Computed values

1. Ca3MoO6 (space group C2/m), electrons: r2SCAN + SOC (PF/τ)_max (300 K, abs(S) ≥ 100 μV/K) 12 ×10¹⁰ W/(m K² s)
2. lithium ytterbium copper phosphide LiYbCu₂P₂ (space group P3̄m1, #164): r²SCAN elastic stiffness C11 218 GPa, elastic stiffness C12 60.0 GPa, elastic stiffness C13 42.5 GPa, elastic stiffness C33 132 GPa, elastic stiffness C44 49.9 GPa, elastic stiffness C14 -25.0 GPa